Simulation summary

| Compound | Symmetry | Case | Method | Remark | Highest zone-center phonon [cm⁻¹] |
|---|---|---|---|---|---|
| C13H9NSe | P212121 | under 2 GPa | MACE-MPA-0+D3(BJ) (machine-learned potential) | without LO-TO splitting | 3191 |
| ZrAuAg2 | Pmm2 | - | PET-MAD-S 1.6 (machine-learned potential) | doubtful: it relaxed to a cell whose proportions differ from the given one's by over 8%; without LO-TO splitting | 163 |
| CdCl2-type NiO2 | - | - | r2SCAN+U+rVV10 | without LO-TO splitting | 693 |
| Sr2GeTe4 | P21/m | - | r2SCAN+rVV10 | has imaginary modes; without LO-TO splitting | 239 |
| SnSe | - | ultrathin sheet, +1.5% in-plane biaxial strain | LDA | without LO-TO splitting | 205 |
| KTl2InBr4 | P2/m | biaxially strained by -0.8% in the (100) plane | r2SCAN | without LO-TO splitting | 120 |
| In5Al3Sb8 | Cm | - | HSE06 | without LO-TO splitting | 313 |
| Cd3HgSTe3 | Pm | - | PET-OMat-S (machine-learned potential) | without LO-TO splitting | 226 |
| TaW3 | Cmcm | - | r2SCAN | without LO-TO splitting | 216 |
| La4Mg3Ga | R-3m | - | PBEsol | without LO-TO splitting | 209 |
| ScTeBr | C2/m | - | HSE06+D3(BJ) | without LO-TO splitting | 304 |
| Co2FeAl | Fm-3m | +0.75% uniaxial strain along [111] | EAM (force field) | without LO-TO splitting | 341 |
| V5WRu4 | P4/mmm | - | PBEsol | without LO-TO splitting | 296 |
| Cs8Ga5H15 | Fd-3 | - | r2SCAN | has imaginary modes; without LO-TO splitting | 1677 |
| Cd3ZnSe3Te | Cm | +0.75% strain applied along the [100] axis | MACE-MPA-0 (machine-learned potential) | without LO-TO splitting | 173 |
| Ca2FeAgO6 | R-3 | in the unit cell of Sr2FeAgO6 | CHGNet 0.3.0 (machine-learned potential) | without LO-TO splitting | 592 |
| CaCuSi2 | P63/mmc | - | SOGGA | without LO-TO splitting | 324 |
| TmWO4Br | P-1 | - | r2SCAN | without LO-TO splitting | 1002 |
| ZnNi2AsO6 | P1 | - | r2SCAN+U | without LO-TO splitting | 707 |
| VW4Ge3 | I4/mcm | - | PET-OMAD-S (machine-learned potential) | without LO-TO splitting | 348 |
| MgHfZnGa | Pmmm | - | HSE06 | without LO-TO splitting | 296 |
| LaCd5 | P6/mmm | - | optB88-vdW | without LO-TO splitting | 192 |
| AgCu4Al3 | P3m1 | - | MACE-MPA-0 (machine-learned potential) | without LO-TO splitting | 295 |
| PrCdTl | P63/mmc | - | r2SCAN | has imaginary modes; without LO-TO splitting | 142 |